Calculated properties

r²SCAN predicts that melilite-type Er2Be2GeO7 has a largest product of the cubed refractive index and the Pockels coefficient of 0.61 pm/V and a maximum electro-optic figure of merit n³r/ε (ε along the field) of 0.05 pm/V.